Computed values

Formula & Space group & System & Functional & Remark & Result \\
\hline
AuVNb₆ & Cmmm & - & r2SCAN & - & Vzz(V) 5.02 ×10²¹ V/m²; V quadrupolar asymmetry parameter ηQ 0.37; absolute value of the nuclear quadrupole coupling constant of vanadium 6.31 MHz; V NQR frequency ν_NQR (highest line) 1.33 MHz \\
Al₃GaN₄ & Pmn2₁ & - & r2SCAN & - & volume 10.7 Å³/atom \\
Al₃Ti₂ & P4/m & - & PBEsol & - & volume 15.7 Å³/atom \\
IrBa₂O₆(110) surface & Fm3̄m & 8.6 Å thick & PBEsol & - & electronic DOS in a window of about ±0.2 eV centered on the Fermi energy 0.714 states/eV per atom \\
FeCr₂ & Fmmm & - & LDA (VWN) & - & total magnetic moment per atom 0.57 μ_B/atom \\
Mg₃BeSTe₃ & R3m & - & mBJ & - & CBM effective mass 0.33 m0 \\
Zn₂NiCo & I4/mmm & - & PBEsol & - & electronic DOS in a window of about ±0.4 eV centered on the Fermi energy 0.872 states/eV per atom; highest Γ-point phonon frequency of the simulation cell 282.5 cm-1 \\
NiPdIn2 & Pmm2 & - & HSE06 & doubtful: it includes the strain energy of another functional's geometry & enthalpy of formation -0.45 eV per atom \\
NaMnAlF6 & P-31c & - & r2SCAN+U & - & Vzz(F) 8.50 ×10²¹ V/m²; F quadrupolar asymmetry parameter ηQ 0.43 \\
AlInNa₂Te₄ & I4̄ & - & r2SCAN+rVV10 & - & electron density-of-states effective mass 0.29 m0; NC (300 K) 3.9e+18 per cm³; energy of the next conduction band above the lowest one 0.72 eV; effective hole mass 0.67 m0; density of states effective mass of holes 0.67 m0; VB effective density of states at room temperature 1.4e+19 per cm³ \\
CsSc5S8 & C2/m & - & r2SCAN & - & F_vib(50 K) 39 meV per atom; F_vib(100 K) 37 meV per atom; F_vib(200 K) 22 meV per atom; F_vib(298 K) -3 meV per atom; F_vib(600 K) -121 meV per atom; F_vib(1000 K) -336 meV per atom \\
Mo₄Nb₄Ta₃ & C2/m & - & r2SCAN & - & density of states at the Fermi energy 0.86 per eV per atom \\
CuLa₂O₂ & I4/mmm & - & SevenNet-l3i5 (machine-learned potential) & - & enthalpy of formation -2.26 eV per atom \\
PdNiMgF₆ & P4₂nm & - & HSE06 & - & largest unsigned sphere-projected magnetic moment among nickel sites 1.76 μ_B; largest unsigned sphere-projected magnetic moment among palladium sites 1.46 μ_B \\
Cr2TiO5 & Cmcm & - & r2SCAN+U & - & ρ 4.35 g/cm³; formation energy with respect to competing phases 43 meV per atom \\
wurtzite indium monoantimonide & - & Sn_{Sb} center, at the chemical potential limit most favorable to the defect & r2SCAN+rVV10 with HSE06 band edges & - & formation energy ΔEf with the Fermi level at the center of the bandgap 0.39 eV \\
Ni₂Nb₄N & Fd3̄m & - & r2SCAN & - & Vzz(Ni) -3.55 ×10²¹ V/m²; Ni quadrupolar asymmetry parameter ηQ 0.00; absolute value of the nuclear quadrupole coupling constant of nickel 13.9 MHz; Ni NQR frequency ν_NQR (highest line) 6.96 MHz; Vzz(N) 0.28 ×10²¹ V/m²; N quadrupolar asymmetry parameter ηQ 0.00 \\
VTiSb & P3̄m1 & - & r2SCAN & - & G 46 GPa; tensile modulus 120 GPa \\
Tl₂LiNaF₈ & P2/m & - & r2SCAN shifted to the HSE06 gap & - & zero-frequency electronic refractive index 1.62; ion-clamped dielectric constant 2.63; n(589 nm) 1.65; zero-frequency electronic birefringence Δn(0) 0.024; birefringence value (Δn) at λ = 589 nm 0.026; Abbe's number 34 \\
I4/mcm Ta5Si3(110) on Fm-3m Cu(110) & - & - & r2SCAN+rVV10 & - & work of separation per unit area 4.29 J/m²; shortest film–substrate distance 2.32 Å; CPD -0.43 eV \\
NaHI2 & Pnma & - & r2SCAN+rVV10 & - & number of 1s electrons per hydrogen atom in filled states 0.8; H 1s-band center vs. VBM (occupied states) -5.26 eV; number of 5p electrons per iodine atom in filled states 5.4; I 5p-band center vs. VBM (occupied states) -1.10 eV \\
Sc2RuZn3 & R-3m & - & r2SCAN & - & optical absorption per unit volume of a small spherical particle in water between 400 and 700 nm 15 μm²/μm³; optical absorption per unit volume of a small spherical particle in water between 700 and 1350 nm 6.2 μm²/μm³ \\
NaRbS & P4/nmm & P_{S} center & r2SCAN+rVV10 with HSE06 band edges & - & PL FWHM (300 K, hole capture, initial charge -1) 0.42 eV \\
YSbO4 & P2/c & (010) surface & r2SCAN & - & surface energy per unit area 1.04 J/m² \\
NpAlF₆ & Fm3̄m & - & r2SCAN+U & - & mean atoms-in-molecules (AIM) basin volume for Al 3.0 Å^3; mean atoms-in-molecules (AIM) basin volume for Np 20.4 Å^3; mean atoms-in-molecules (AIM) basin volume for F 16.5 Å^3 \\
DyAl3(BO3)4 & R32 & - & r2SCAN & - & in-plane electron effective mass m*ab 6.7 m0; electron effective mass along the c axis 1.4 m0 \\
UIn₂NaI₆ & R3 & - & HSE06 & - & calculated minimum direct energy gap 2.95 eV \\
HgCs₂F & C2/m & - & r2SCAN+rVV10 & - & optical absorption per unit volume of a small spherical particle in water between 400 and 700 nm 12 μm²/μm³; optical absorption per unit volume of a small spherical particle in water between 700 and 1350 nm 22 μm²/μm³ \\
BaBS₃ & P1 & - & r2SCAN and r2SCAN+rVV10 & signs depend on the cell's orientation & electro-optical coefficient r13 -1.06 pm/V; electro-optical coefficient r61 -0.99 pm/V; electro-optical coefficient r23 0.98 pm/V; electro-optical coefficient r32 -0.87 pm/V; electro-optical coefficient r63 0.83 pm/V; electro-optical coefficient r51 -0.64 pm/V \\
MnAgF₆ & I4/mmm & - & r2SCAN with spin–orbit coupling & - & Ag orbital moment for magnetization along the c axis 0.212 μ_B; Mn orbital moment for magnetization along the c axis -0.018 μ_B; orbital moment μL of Ag with magnetisation parallel to [1 1̄ 0] 0.076 μ_B; orbital moment μL of Mn with magnetisation parallel to [1 1̄ 0] -0.020 μ_B \\
Ga₅Zn₄Ag & C2/m & - & r2SCAN & - & real part ε1 of the complex permittivity for 633 nm light -36; imaginary part of the relative permittivity at 633 nm 24 \\
SrNaKCl₄ & Imma & - & HSE06 & - & calculated electronic band gap 6.15 eV \\